Calculated properties

monoclinic RhTeCl in C2/m, No. 12, holes
functional: HSE06 with spin–orbit coupling
S (300 K, doping 1e+18 cm⁻³): 609 μV K⁻¹
S (300 K, doping 1e+19 cm⁻³): 411 μV K⁻¹
S (300 K, doping 1e+20 cm⁻³): 221 μV K⁻¹
S (300 K, doping 1e+21 cm⁻³): 99 μV K⁻¹

(213̄0)-oriented trigonal barium borophosphate surface in P3₂21, No. 154, O termination above half a plane of O, BaP (out of Ba₂BP₂O₂), O (out of 3 O), O (out of BO₂), O, half a plane of O, BaBP (out of Ba₂BP₂O₂), BO₂, O, 3 O, O, BO (out of BO₂) and BaP, from the bulk band edges
functional: DFT-HSE06
conduction band minimum below the vacuum level: 0.32 eV

triclinic Ba₃(VO)₂(PO₄)₄ in P1̄, No. 2, silicon incorporated on the vanadium sublattice (Si(V))
functional: r2SCAN with HSE06 band edges
zero-phonon transition energy for hole capture by the q = -1 defect: 2.34 eV
Franck–Condon relaxation energy on hole trapping by the -1 charge state: 1.24 eV
mean energy of the phonons coupled to hole capture by a centre of charge -1: 56 meV
lower bound to the Huang-Rhys S factor for hole capture at a centre in charge state -1: 22.2
classical barrier ΔEb for non-radiative hole capture in the -1 charge state: 0.24 eV
emission peak energy for radiative hole capture in charge state -1: 1.10 eV

cubic SrPdAg₄ in F4̄3m, No. 216, lanthanum incorporated on the strontium sublattice (La(Sr)), 1/4 substitution
functional: DFT-PBEsol
substitutional energy: -0.73 eV